DFT results

CaAgP [P-62m] / r2SCAN / real part of the relative permittivity at 633 nm 14 / imaginary dielectric function ε_2(633 nm) 5.4
Pt3Cu4Zn [Immm] / r2SCAN / worst-axis resistivity scaling figure of merit ρ_0 × λ 16.7 ×10⁻¹⁶ Ω m²
ordered Sc0.25In0.25Ga0.5N [C2/m], neutral Ga vacancy (V_{Ga}), 32-atom simulation cell / revPBE0 (remark: doubtful: the moment doesn't fit the electron count, so bands are partly filled on this k-mesh) / calculated largest E_g near the Fermi energy 2.203 eV / calculated gap between the highest occupied and lowest unoccupied levels 0.000 eV / total spin moment m_s of the cell 2.25 Bohr magnetons / maximum local spin moment 0.531 Bohr magnetons
GaCrSe3 [R3m] / r²SCAN+rVV10 / energy barrier for interlayer sliding 2.62 meV/Å²
P-6m2 MoP(10-10) on I-4 BPO4(100), coincidence cell 2 / r²SCAN+rVV10 with HSE06 band edges (remark: this method failed a lab check: a barrier's change between two metals on one substrate) / n-type SBH 3.32 eV / p-type SBH 6.32 eV
BeZr6Cl12 [R-3] / HSE06 / calculated electronic band gap 1.7 eV
ZrCoNiSi2 [I-4m2] / SCAN / calculated electronic band gap 0.0 eV
Y4RuPd [C2/c] / r2SCAN / minimum Y–Ru interatomic distance 2.73 Å / minimum Y–Pd interatomic distance 2.91 Å